Simulation summary

crystal & symmetry & theory & result \\
\hline
Mg2 P4 Si1 Sn1 & I-4, #82 & DFT-PBEsol & mean electronic dielectric constant ε∞ 9.150; directionally averaged linear coefficient of thermal expansion (CTE) at 300 K 2.964 ppm/°C; thermodynamic Grüneisen parameter γth at 300 K 0.382; Cp at 300 K 172.56 J/(mol K); entropy at 298.15 K 207.44 J/(mol K); isotropically averaged refractive index n(λ → ∞) 3.025 \\
P2 Se1 Zr1 & Pm, #6 & r2SCAN+rVV10 & hull distance 87 meV atom⁻¹; energy of cohesion 4.86 eV/atom; total DOS at the Fermi energy 0.06 per eV per atom; γ_bare 0.56 mJ/(mol K²); theoretical density 4.61 g/cc \\
PTeSe3 & P21/c & r2SCAN+rVV10 & heat capacity Cv at 50 K 55.5 J/(mol K); heat capacity Cv at 100 K 83.5 J/(mol K); heat capacity Cv at 200 K 106.5 J/(mol K); heat capacity Cv at 298 K 115.0 J/(mol K); heat capacity Cv at 600 K 122.0 J/(mol K); heat capacity Cv at 1000 K 123.5 J/(mol K) \\
Ge1 Se2 Sn1 & Pmc2_1, #26 & r2SCAN+rVV10 & heat capacity Cv at 50 K 46.0 J/(mol K); heat capacity Cv at 100 K 76.8 J/(mol K); heat capacity Cv at 200 K 92.8 J/(mol K); heat capacity Cv at 298 K 96.4 J/(mol K); heat capacity Cv at 600 K 98.8 J/(mol K); heat capacity Cv at 1000 K 99.6 J/(mol K) \\
Al1 Au4 Sn5 & C2/m, #12 & DFT-r2SCAN & hull distance 126 meV atom⁻¹; energy of cohesion 3.40 eV/atom; total DOS at the Fermi energy 0.36 per eV per atom; γ_bare 8.5 mJ/(mol K²); theoretical density 9.69 g/cc; SOC-corrected formation energy -0.054 eV/atom \\
Br3 I1 O2 Ru2 & P1, #1 & PBEsol+DMFT & Sommerfeld parameter γ 9.920 mJ/(mol K²) \\
Ba3 Nb4 O15 Ta1 & P4/mbm, #127 & DFT-r2SCAN & hull distance 0.0 meV atom⁻¹; energy of cohesion 6.74 eV/atom; total DOS at the Fermi energy 0.08 per eV per atom; γ_bare 4.4 mJ/(mol K²); theoretical density 6.28 g/cc; SOC-corrected formation energy -3.153 eV/atom \\
MgHfN2 & I41/amd & DFT-r2SCAN & phonon entropy at 50 K 4.0 J/(mol K); phonon entropy at 100 K 16.0 J/(mol K); phonon entropy at 200 K 45.6 J/(mol K); phonon entropy at 298 K 72.4 J/(mol K); phonon entropy at 600 K 132.0 J/(mol K); phonon entropy at 1000 K 180.8 J/(mol K) \\